## wurtzite gallium(III) nitride, (As(N)–B(Ga)) defect complex
DFT-HSE06 results
remark: As_N–B_Ga(+4) may not be converged
metastable transition level (3+/4+) above Ev: 0.67 eV
metastable transition level (3+/4+) below Ec: 2.52 eV